Computed values

compound, space group, system, functional, result
H4MnAs3NS6, R3, (0001) plane strained biaxially by +1.5%, r2SCAN meta-GGA, maximum atom-resolved spin moment 4.454 Bohr magnetons; strain energy Es 1.685 meV per atom; average of the two in-plane principal stresses (tension taken as positive) 0.947 GPa
CoCr2SnO6, R3, -, HSE06 hybrid DFT, maximum atom-resolved spin moment 2.900 Bohr magnetons